| Crystal | Space group | Functional | Magnetic moment per formula unit [μB] |
|---|---|---|---|
| rhombohedral Mo2CuLi3O8 | #166 | PBEsol | 0.00 |
| monoclinic Cr3KS5 | #11 | r2SCAN | 3.00 |